Computed values

Task: estimate the DFT (r2SCAN) result for an isolated Ge impurity in Zr<sub>48</sub>GeSi<sub>15</sub> in P1, triclinic.
Answer: dopant solution energy -2.49 eV, E<sub>sol</sub>(dopant) at the solubility limit -0.07 eV, volume change per dopant atom 1.7 Å^3 and binding energy of the impurity-vacancy pair 0.00 eV

Q: What does DFT (r2SCAN) give for an isolated Co impurity in Ru<sub>48</sub>CoW<sub>15</sub> in Fmm2, orthorhombic (remark: with the Co on Ru)?
A: The dopant solution energy is 0.30 eV, the E<sub>sol</sub>(dopant) at the solubility limit is 0.30 eV, the volume change per dopant atom is -2.8 Å^3 and the binding energy of the impurity-vacancy pair is 0.04 eV.